DFT results

At the r2SCAN+rVV10 level, the barium bismuth gold telluride BaBiAuTe3 [P21/m, no. 11] shows a conventional cell volume of 406.3 Å³, a number of atoms in the cell of 12 and a volume per atom of 33.86 Å³.
At the r²SCAN level, the lanthanum osmium oxide LaOsO4 [Cmc21, no. 36] shows a unit cell volume of 313.7 Å³ and a number of formula units Z of 4.
At the r²SCAN level, cubic Laves phase Cr2Nb shows a volume of the conventional unit cell of 330.5 Å³ and a number of formula units Z of 8.
At the r2SCAN+rVV10 level, Zr3PtS4Te4 [P2/m] shows a unit cell volume of 321.4 Å³ and a number of atoms in the cell of 12.